compound & space group & theory & result \\
\hline
Mn3Pb & P63/mmc & GGA-PBEsol & cell volume V 112.3 Å³; number of atoms in the cell 8; volume per atom 14.03 Å³ \\
Sr(SH)I & P63mc & r2SCAN+rVV10 & unit cell volume 234.4 Å³; number of atoms in the cell 8; volume per atom 29.30 Å³ \\
ZrHf$_2$CuN & P4/mmm & GGA-PBEsol & volume of the conventional unit cell (5 atoms) 81.80 Å³ \\
Rb$_2$Sm$_2$PaTe$_6$ & C2/m & r2SCAN+rVV10 & unit cell volume (Z = 2) 897.4 Å³ \\
LiCuTi$_4$S$_8$ & F$\bar{4}$3m & GGA-PBEsol & volume of the unit cell 986.6 Å³; number of atoms in the cell 56; volume per atom 17.62 Å³ \\
Cs2UI5Br & Cm & r2SCAN+U & conventional cell volume (Z = 2) 857.3 Å³; volume per atom 47.63 Å³ \\
ZrCoNiZn & I$\bar{4}$m2 & GGA-PBEsol & unit cell volume 107.2 Å³; number of formula units Z 2 \\
NbOF & Pmmm & r²SCAN & unit cell volume (15 atoms) 271.5 Å³; volume per atom 18.10 Å³ \\
BaAuSi$_3$ & I4mm & r2SCAN+SOC & volume of the unit cell (Z = 2) 205.5 Å³ \\
Ba$_2$SnPbO$_6$ & R3 & GGA-PBEsol & volume of the conventional unit cell (hexagonal axes) 498.5 Å³; number of atoms in the cell 30; volume per atom 16.62 Å³ \\
HfMn$_4$P$_2$ & P4$_2$/mnm & r²SCAN & unit-cell volume (14 atoms) 180.3 Å³ \\
SrAuSi$_3$ & I4mm & AM05 & cell volume (Z = 2) 189.4 Å³ \\